First-principles data

With r²SCAN+U, we obtain for Y2CuGe4O12 (space group P-1) a width of the fully spin-polarized energy window below the VBM of 0.16 eV and an onset of opposite-spin states above the bottom of the conduction band of 1.16 eV. Calculations on LaMg2MnN4 (space group Pmn21) with r²SCAN yield a width of the fully spin-polarized energy window below the VBM of 0.99 eV and an onset of opposite-spin states above the bottom of the conduction band of 0.59 eV. With r²SCAN+U, we obtain for V4O5(PO4)2 (space group P1) a width of the fully spin-polarized energy window below the VBM of 1.38 eV and an onset of opposite-spin states above the bottom of the conduction band of 0.88 eV. Calculations on Fe9Ti3O16 (space group Pnnm) with r²SCAN+U yield a width of the fully spin-polarized energy window below the VBM of 0.03 eV and an onset of opposite-spin states above the bottom of the conduction band of 0.49 eV. With r²SCAN, we obtain for Cs3NbF6 (space group P-1) a width of the fully spin-polarized energy window below the VBM of 5.65 eV and an onset of opposite-spin states above the bottom of the conduction band of 0.68 eV. Calculations on Cs3Y2PuTe6 (space group C2/m) with r²SCAN+rVV10 yield a width of the fully spin-polarized energy window below the VBM of 0.44 eV and an onset of opposite-spin states above the bottom of the conduction band of 0.60 eV. With r²SCAN+U, we obtain for Li4Cu3Cr3Te2O16 (space group P1) a width of the fully spin-polarized energy window below the VBM of 0.07 eV and an onset of opposite-spin states above the bottom of the conduction band of 1.04 eV. Calculations on AgV(SO4)2 (space group R-3) with r²SCAN+U yield a width of the fully spin-polarized energy window below the VBM of 0.81 eV and an onset of opposite-spin states above the bottom of the conduction band of 1.27 eV. With r²SCAN+rVV10, we obtain for Cs3CeSc2S6 (space group C2/m) a width of the fully spin-polarized energy window below the VBM of 1.93 eV and an onset of opposite-spin states above the bottom of the conduction band of 0.04 eV. Calculations on Na3NpPu2Se6 (space group C2/m) with r²SCAN+rVV10 yield a width of the fully spin-polarized energy window below the VBM of 1.66 eV and an onset of opposite-spin states above the bottom of the conduction band of 1.08 eV. Calculations on PuMg2H7 (space group P41212) with r²SCAN yield a width of the fully spin-polarized energy window below the VBM of 2.17 eV and an onset of opposite-spin states above the bottom of the conduction band of 1.06 eV. With r²SCAN+U, we obtain for CsRbPuO3 (space group C2/c) a width of the fully spin-polarized energy window below the VBM of 1.00 eV and an onset of opposite-spin states above the bottom of the conduction band of 0.37 eV. With r²SCAN+U, we obtain for Rb3Ac3PuO8 (space group R-3m) a width of the fully spin-polarized energy window below the VBM of 1.03 eV and an onset of opposite-spin states above the bottom of the conduction band of 0.63 eV. With r²SCAN+U, we obtain for Ag3CuF8 (space group C222) a width of the fully spin-polarized energy window below the VBM of 0.09 eV and an onset of opposite-spin states above the bottom of the conduction band of 0.03 eV. Calculations on CsAmW2O8 (space group C2/c) with r²SCAN yield a width of the fully spin-polarized energy window below the VBM of 1.82 eV and an onset of opposite-spin states above the bottom of the conduction band of 1.65 eV. With r²SCAN+U, we obtain for Cr3W(PO4)6 (space group P1) a width of the fully spin-polarized energy window below the VBM of 0.48 eV and an onset of opposite-spin states above the bottom of the conduction band of 1.92 eV.